DFT results

Au$_{3}$Pd$_{3}$Mg in P6$_{3}$/m was studied in r2SCAN, where its electrons per atom (filled shells, Pd 4d) equals 9.5, its band centre from the Fermi level (filled shells, Pd 4d) equals -2.41 eV, its electrons per atom (filled shells, Au 5d) equals 9.8 and its band centre from the Fermi level (filled shells, Au 5d) equals -4.36 eV. Within r2SCAN+rVV10, Cu$_{2}$SnS$_{3}$(010) (Cc) deposited on CuAlS$_{2}$(110) (I$\bar{4}$2d) is found to have a work of separation of 1.44 J/m², a shortest distance across of 2.25 Å and an interface dipole of 0.361 eV. Within r2SCAN with HSE06 band edges, As on the Si site in β-moly disilicide in P6$_{2}$22 (in the growth that favours it most) (remark: further charges may be stable) is found to have a formation energy with Fermi level at valence band top (charge +1) of 1.12 eV and a formation energy with Fermi level at valence band top (charge 0) of 1.65 eV. Within HSE06, a Cl–W defect pair (Cl$_\text{S}$–W$_\text{Mo}$) in 2H-molybdenum(IV) sulfide is found to have a binding energy (positive if they attract) (Cl_S(+1) + W_Mo(0) → Cl_S–W_Mo(+1)) of -0.05 eV and a binding energy (positive if they attract) (Cl_S(0) + W_Mo(0) → Cl_S–W_Mo(0)) of -0.07 eV. Within r2SCAN+rVV10, Ag(100) (Fm$\bar{3}$m) deposited on ZnIn$_{2}$Te$_{4}$(100) (I$\bar{4}$) (remark: this method failed a lab check: work of separation) is found to have a work of separation of 0.750 J/m². Within r2SCAN, Cs3HgSn4 in Pmmn is found to have a resistivity times mean free path along worst axis of 239 ×10⁻¹⁶ Ω m². CdHg4S2Se3 in Imm2 was studied in HSE12s+SOC, where its theoretical smallest direct gap equals 0.330 eV. The (010) surface of CuSi2P3 in Cc (ending in CuSiP2 over Si2P2) was studied in r2SCAN, where its surface energy equals 0.94 J/m2.